Simulation summary

Compound & Space group & Theory & Result \\
\hline
Mg3Fe2O5 & P-1 & r2SCAN+U & unit cell volume 96.80 Å³; number of atoms in the cell 10; volume per atom 9.680 Å³ \\
C4N5S3Cl3 & #11 & r2SCAN+D4 & conventional cell volume 511.5 Å³; number of atoms in the cell 30 \\
CdHg2Te3 & #44 & r2SCAN+rVV10 & cell volume (12 atoms) 416.3 Å³; volume per atom 34.69 Å³ \\
Pt4GeSi3 & #6 & PET-OMat-S (machine-learned potential) & conventional cell volume (8 atoms) 125.6 Å³ \\
AlReSi & #107 & DFT (PBEsol) & unit-cell volume (Z = 2) 80.73 Å³ \\
Ag3Pd & #139 & DFT (PBEsol) & unit cell volume (Z = 2) 128.3 Å³; volume per atom 16.04 Å³ \\
PbTlDySr & #99 & DFT (r2SCAN) & cell volume V (4 atoms) 119.9 Å³ \\
Pu2LiRb3O9 & #164 & DFT (r2SCAN) & unit cell volume 231.3 Å³; number of formula units Z 1; volume per atom 15.42 Å³ \\
Pd3Pb2S2 & Pmmn & DFT (r2SCAN) & volume of the unit cell (Z = 2) 293.0 Å³ \\
Zn3CdTe4 & P-43m & DFT (LDA) & conventional cell volume 230.6 Å³; number of atoms in the cell 8 \\
PdMg2Ba & #63 & DFT (PBEsol) & cell volume (Z = 4) 417.6 Å³ \\
Zr2LaKO6 & #12 & vdW-DF2 & unit cell volume (Z = 2) 401.6 Å³; volume per atom 20.08 Å³ \\
Pt2TiSe6 & #148 & HSE06+D3 & unit cell volume (hexagonal axes) 599.7 Å³; number of atoms in the cell 27 \\
RuRh3 & Pm-3m & MACE-MPA-0 (machine-learned potential) & cell volume (4 atoms) 56.38 Å³; volume per atom 14.09 Å³ \\
NiW & #123 & MACE-MPA-0 (machine-learned potential) & unit-cell volume (Z = 1) 26.81 Å³ \\
IrAlFeO6 & #163 & r2SCAN+U & conventional cell volume (18 atoms) 179.5 Å³; volume per atom 9.970 Å³ \\
IrRuSrSi2 & #119 & PET-OMat-S (machine-learned potential) & unit-cell volume (Z = 2) 182.5 Å³ \\
ZrNbC2 & P4/mmm & DFT (r2SCAN) & volume of the conventional unit cell (12 atoms) 145.6 Å³ \\
InPr3O & #221 & r2SCAN+rVV10 & cell volume V (Z = 1) 124.6 Å³; volume per atom 24.93 Å³ \\
Cu2Ir3Ac & #191 & DFT (PBE) & volume of the unit cell 104.9 Å³; number of formula units Z 1 \\
Ru2CoAl4 & R-3m & rev-vdW-DF2 & unit cell volume (hexagonal axes, 21 atoms) 299.2 Å³ \\
Pb2CdSSe2 & Imm2 & DFT (LDA) & volume of the conventional unit cell (Z = 2) 294.2 Å³ \\
AuCs & #63 & vdW-DF-cx & unit-cell volume 297.2 Å³; number of formula units Z 4; volume per atom 37.15 Å³ \\
Ni3Pt2Fe3 & #99 & EAM (force field) & unit-cell volume 93.16 Å³; number of formula units Z 1 \\